DFT results

LaO2 [Fm-3m, cubic]
functional: r²SCAN
average volume per atom: 15.7 Å3/atom

MnNb2O6 [C2/m, monoclinic]
functional: r2SCAN+U shifted to the HSE06 gap
long-wavelength refractive index: 2.12
clamped-ion dielectric permittivity ε(∞): 4.50
real refractive index (589 nm): 2.18
long-wavelength birefringence: 0.188
birefringence Δn at 589 nm: 0.209
νd: 26

K6H4S [Cmcm, orthorhombic]
functional: r2SCAN+rVV10 shifted to the HSE06 gap
direct-transition absorption onset at α = 1 × 10⁴ cm⁻¹: 4.11 eV
computed absorption threshold measured from the band-gap energy: 0.65 eV
direct-transition absorption onset at α = 10 × 10⁴ cm⁻¹: 4.27 eV
α_direct at λ = 589 nm: 0.00 per μm
ideal solar cell efficiency for a 0.5 μm thick absorber with direct absorption only: 0.7 %

LiSr2SiO4F [P2_1/m, monoclinic]
functional: r²SCAN
energy separation between the two highest valence bands: 0.05 eV

Ba2PtZn2 [C2/m, monoclinic]
functional: r²SCAN
DOS at EF with SOC: 0.55 per eV per atom

Hf4TiMo [Amm2], at 2 GPa
functional: PET-MAD-S 1.6 (machine-learned potential)
average volume per atom: 20.0 Å3/atom

LaPdPt2Al2 [P-3m1, trigonal]
functional: r²SCAN
interband imaginary permittivity ε″ at 3 eV: 8.2
interband imaginary permittivity ε″ at 5 eV: 7.5

alpha-Mg3Sb2 (0001) surface, Mg-terminated, with Sb beneath
functional: r2SCAN+rVV10
perpendicular relaxation of the outermost magnesium atoms away from the slab's central plane: -0.22 Å